DFT results

Calculations on Cl substituting for N (next to 3 Hf and 3 Zr) in Hf3Zr5N8 (space group R-3m) (1 in 16) with N12 yield a substitution energy of 4.3 eV.

Calculations on Ti2TaSi3 (space group P2/m) with PBEsol yield a density of states within about 0.2 eV of the Fermi level of 0.669 states/eV per atom, a Drude plasma energy (mean over directions) of 6.029 eV and a resistivity times mean free path, ρλ (mean over directions) of 7.987 10⁻¹⁶ Ω m².

Calculations on Rb4NaLiB2P4 (space group Cm, #8) with SevenNet-l3i5 (machine-learned potential) yield a shear modulus (Hill average) of 6.41 GPa, a Young's modulus (Hill average) of 15.86 GPa, a Poisson's ratio (Hill average) of 0.237, a longitudinal speed of sound in a polycrystal of 2.775 km/s, a transverse speed of sound in a polycrystal of 1.630 km/s and an elastic Debye temperature of 173.8 K.

With r2SCAN, we obtain for ScVSi (space group P4/nmm, #129) a wavelength (dip in reflectance) of 480 nm and a reflectance (dip in reflectance) of 50 %.